formula, symmetry, theory, result, experiment
Mg3Ga12Al, "P4/mmm, tetragonal", r²SCAN, energy above the convex hull 92 meV/atom; cohesive energy per atom 2.67 eV per atom; DOS(E_F) 0.32 per eV per atom; bare linear specific-heat coefficient γ_b 12.0 mJ/(mol K²); density ρ 5.51 g/cm3, -
Ca3ScPd4, "P4/mmm, tetragonal", r²SCAN, energy above the convex hull 10 meV/atom; cohesive energy per atom 4.06 eV per atom; DOS(E_F) 0.45 per eV per atom; bare linear specific-heat coefficient γ_b 8.48 mJ/(mol K²); density ρ 5.96 g/cm3, -
La2Pt3Al4Sn, "P-4m2, tetragonal", r²SCAN, energy above the convex hull 71 meV/atom; cohesive energy per atom 5.29 eV per atom; DOS(E_F) 0.57 per eV per atom; bare linear specific-heat coefficient γ_b 13.5 mJ/(mol K²); density ρ 8.87 g/cm3; spin-orbit-corrected formation energy per atom -1.029 eV per atom, -
NiCoTe2, "P-4m2, tetragonal", r²SCAN+rVV10, energy above the convex hull 107 meV/atom; cohesive energy per atom 3.81 eV per atom; DOS(E_F) 0.60 per eV per atom; bare linear specific-heat coefficient γ_b 5.68 mJ/(mol K²); density ρ 7.22 g/cm3; spin-orbit-corrected formation energy per atom -0.080 eV per atom, -
CuAl2S4, "P-42m, tetragonal", r²SCAN, energy above the convex hull 77 meV/atom; cohesive energy per atom 4.20 eV per atom; DOS(E_F) 0.41 per eV per atom; bare linear specific-heat coefficient γ_b 6.72 mJ/(mol K²); density ρ 2.89 g/cm3, -
CoPt2Cu, "R-3m, rhombohedral", r²SCAN, energy above the convex hull 60 meV/atom; cohesive energy per atom 5.11 eV per atom; DOS(E_F) 0.75 per eV per atom; bare linear specific-heat coefficient γ_b 7.08 mJ/(mol K²); density ρ 15.71 g/cm3; spin-orbit-corrected formation energy per atom -0.102 eV per atom, -
ZrAlSi, Cmcm, r²SCAN, energy above the convex hull 56 meV/atom; cohesive energy per atom 5.26 eV per atom; DOS(E_F) 0.46 per eV per atom; bare linear specific-heat coefficient γ_b 3.24 mJ/(mol K²); density ρ 4.79 g/cm3, -
Eu(OH)2·H2O, P21/m, r²SCAN, energy above the convex hull 14 meV/atom; cohesive energy per atom 4.10 eV per atom; DOS(E_F) 0.11 per eV per atom; bare linear specific-heat coefficient γ_b 2.00 mJ/(mol K²); density ρ 4.54 g/cm3, Eu(OH)2(H2O) (phase not stated): density 4.67 g/cm³